With r2SCAN+rVV10, we obtain for C17H13ClCuN4O4 (P-1) a spontaneous magnetization of 0.029 T. Calculations on UThO4 (R-3m) with r2SCAN+U yield a spontaneous magnetization of 0.27 T. Calculations on In3MnTl3Cl8 (R-3m) with r2SCAN+U+rVV10 yield a spontaneous magnetization of 0.12 T. Calculations on CoBe2BaF8 (C2/m) with r2SCAN+U yield a spontaneous magnetization of 0.22 T. Calculations on SrYB2O6 (C2/c) with r2SCAN yield a spontaneous magnetization of 0.092 T and a degree of spin polarisation at the Fermi energy of -99 %. With r2SCAN, we obtain for AlLa12Ge5 (Immm) a spontaneous magnetization of 0.014 T and a degree of spin polarisation at the Fermi energy of -1 %. Calculations on K3ScU2Se6 (C2/m) with r2SCAN+rVV10 yield a spontaneous magnetization of 0.20 T. Calculations on CoIr3 (Pmm2) with r2SCAN yield a spontaneous magnetization of 0.64 T and a degree of spin polarisation at the Fermi energy of -25 %. With r2SCAN, we obtain for UCs2Te3O12 (R-3m) a spontaneous magnetization of 0.045 T and a degree of spin polarisation at the Fermi energy of 3 %. Calculations on Mn4P3O12 (Cc) with r2SCAN+U yield a spontaneous magnetization of 0.73 T. With r2SCAN, we obtain for InPt6Rh5 (Cmmm) a spontaneous magnetization of 0.37 T and a degree of spin polarisation at the Fermi energy of -3 %. With r2SCAN, we obtain for Ga4Ni2Co (I4/mmm) a spontaneous magnetization of 0.15 T and a degree of spin polarisation at the Fermi energy of -13 %. Calculations on Ba4SrMg (P4/mmm) with r2SCAN yield a spontaneous magnetization of 0.011 T and a degree of spin polarisation at the Fermi energy of -24 %. Calculations on Np2Na2RbO7 (I4/mmm) with r2SCAN yield a spontaneous magnetization of 0.064 T. With r2SCAN, we obtain for YbOSe (P4/nmm) a spontaneous magnetization of 0.14 T and a degree of spin polarisation at the Fermi energy of -91 %. With r2SCAN, we obtain for Ni6AgS8 (R-3) a spontaneous magnetization of 0.12 T and a degree of spin polarisation at the Fermi energy of 32 %. With r2SCAN+rVV10, we obtain for UAc2Rb3Se6 (C2/m) a spontaneous magnetization of 0.084 T. Calculations on CsU2P3O12 (P21/c) with r2SCAN+U yield a spontaneous magnetization of 0.15 T. With r2SCAN, we obtain for Ti5NbZn2 (I4/mmm) a spontaneous magnetization of 0.26 T and a degree of spin polarisation at the Fermi energy of -1 %. With r2SCAN, we obtain for AgY3C (Pnma) a spontaneous magnetization of 0.10 T and a degree of spin polarisation at the Fermi energy of 16 %. Calculations on RhCuBa2O6 (C2/m) with r2SCAN yield a spontaneous magnetization of 0.35 T and a degree of spin polarisation at the Fermi energy of -100 %. Calculations on Sc3Zn2Al3 (Cmcm) with r2SCAN yield a spontaneous magnetization of 0.060 T and a degree of spin polarisation at the Fermi energy of 27 %. With r2SCAN+U, we obtain for PuAg3Li2O6 (C2/m) a spontaneous magnetization of 0.076 T.